Simulation summary

Within r²SCAN, a neutral Hf vacancy defect in HfPt$_3$ (P6$_3$/mmc, No. 194) (at the Hf-rich extreme) is found to have a formation energy of 5.80 eV.
Ca3Pd4Bi2 (C2/m) was studied in r²SCAN, where its width of hyperbolic range equals 0.32 eV and its mean interband ε2 from 800 to 2500 nm equals 25.